Computed values

Task: estimate the r²SCAN+U+rVV10 result for MgMnBrCl3 (space group Cc).
Answer: formation energy per atom -1.76 eV atom⁻¹

Task: estimate the r²SCAN result for La2Au7Sb3 (space group R32).
Answer: net magnetization 0.00 μB/atom

Q: What does r²SCAN give for ErAl2Ge2 (space group P-3m1)?
A: The volume per atom is 20.3 Å³/atom.

As measured, CdS (phase not stated) has a cohesive energy of 132 kcal/mol (four-coordinate structure). As measured, CdS (wurtzite, P63mc) has a density of 4.8261 g/cm³ (298 K, X-ray density).
Task: estimate the r²SCAN+rVV10 result for rock-salt CdS (space group Fm-3m).
Answer: volumetric mass density 6.00 g/cm^3, energy above the lowest-energy combination of other phases 38 meV atom⁻¹ and atomization energy per atom 2.95 eV atom⁻¹